First-principles data

An Ag-on-In antisite defect (Ag_In) in tetragonal ordered AgIn0.5Ga0.5Te2 (space group I-4) was studied in r2SCAN+rVV10 with HSE06 band edges (remark: further charges may be stable), where its charge-state transition level (-/2-) referenced to the VBM equals 0.46 eV and its charge-state transition level (-/2-) under the CBM equals 0.67 eV.